Calculated properties

Calculations on LaPdSi (P-6m2) (-1.2% uniaxial strain along [1-100]) with PET-MAD-S 1.6 (machine-learned potential) yield a cell volume per atom of 22.2 Å³/atom.
Calculations on NaNbS2 (No. 194) with r²SCAN+SOC (remark: The undoped crystal's own electrons and holes change the coefficient by 10 μV/K or more up to 10¹⁹ per cm³ at 900 K, and the second set's often at heavier doping and lower temperature too. Those values hang on the gap, and on giving electrons and holes the same relaxation time. r2SCAN usually makes a gap too narrow. HSE06 gives these bands a gap of 1.12 eV) yield a Seebeck coefficient S (undoped, DOS scattering, 600 K) of 512 μV K⁻¹ and a Seebeck coefficient S (undoped, DOS scattering, 900 K) of 328 μV K⁻¹.
With r²SCAN+rVV10 with HSE06 band edges, we obtain for a H monovacancy in C13H8AgF3N2O3S2 (No. 2) (2i site at (0.47, 0.64, 0.51), in equilibrium with the host's decomposition products) a formation energy E_f of the defect with charge +1 for a Fermi level at the top of the valence band of 1.15 eV, a formation energy E_f of the defect with charge 0 for a Fermi level at the top of the valence band of 1.67 eV and a formation energy E_f of the defect with charge -1 for a Fermi level at the top of the valence band of 4.01 eV.
With r²SCAN+U shifted to the HSE06 gap, we obtain for SrVSi2O6 (No. 15) an optical absorption edge at 1 μm⁻¹ (direct transitions only) of 4.67 eV, a calculated onset–gap separation (E_onset − E_gap) of 1.20 eV, an optical absorption edge at 10 μm⁻¹ (direct transitions only) of 5.28 eV, a linear absorption coefficient (direct transitions, 589 nm) of 0.00 per μm and an ideal PCE at 0.5 μm absorber thickness (direct transitions only) of 0.0 %.
Calculations on CaGa2O4 (No. 227) with r2SCAN yield an E_hull of 93 meV per atom, a cohesive energy per atom of 5.10 eV/atom and a ρ_calc of 4.93 g/cm³.
Calculations on La2MgNi2 (Cmmm) with r2SCAN yield a density of electronic states at εF of 0.77 per eV per atom.
Calculations on Gd3YO6 (No. 148) with HSE06 yield a calculated energy band gap of 5.52 eV.
Calculations on CHCuN7 (P212121) with r²SCAN+rVV10 yield a me* along b of 2.7 mₑ and an electron mass parallel to the a-axis of 19 mₑ.
Calculations on Ba4SI4 (No. 12) with r²SCAN+rVV10 yield a density of electronic states at εF of 0.52 per eV per atom.
Calculations on cubic CuCl (110) on tetragonal CuGaSe2 (110) with r²SCAN+rVV10 with dielectric-dependent hybrid r²SCAN band edges (remark: this method missed its lab check) yield a valence band offset ΔEv (positive if lower in the substrate) of -0.81 eV and a conduction band offset ΔEc (positive if lower in the substrate) of 0.91 eV.
With PBEsol, we obtain for SnIn2GeP4 (No. 42) (-3% biaxial strain parallel to (001)) a D(E) averaged from about 0.2 eV below to about 0.2 eV above EF of 0.154 states/eV per atom, a strain energy of 12.68 meV per atom and a mean in-plane stress (negative in compression) of -2.858 GPa.
Calculations on Zn2Ga9Al (No. 123) with r2SCAN yield a mean Bader effective charge QB of Zn of -0.01 e, a mean Bader effective charge QB of Ga of -0.07 e and a mean Bader effective charge QB of Al of 0.66 e.
Calculations on amorphous Ti30Ga29Ge21Si20 oxide with r²SCAN+rVV10 (remark: a learned potential made the glass; this method failed its lab check; its conductivities tend to be low) yield a κAF(600 K) of 0.893 W/m-K.
Calculations on the (100) face of AgMo3O6(PO4)2 (No. 11) (top layer Ag, then O, from the bulk band edges) with HSE06 yield a surface electron affinity of 4.69 eV.
With r²SCAN+rVV10 with HSE06 band edges, we obtain for cubic OsSi (100) on α-AlAsO4 (01-12) a valence band offset ΔEv (positive if lower in the substrate) of 3.92 eV and a conduction band offset ΔEc (positive if lower in the substrate) of -1.51 eV.
With r2SCAN, we obtain for Sm5Ge3C (No. 193) a volume-specific absorption cross-section σ_abs/V of a small sphere in H₂O (400–700 nm) of 15 μm²/μm³ and a volume-specific absorption cross-section σ_abs/V of a small sphere in H₂O (700–1350 nm) of 6.5 μm²/μm³.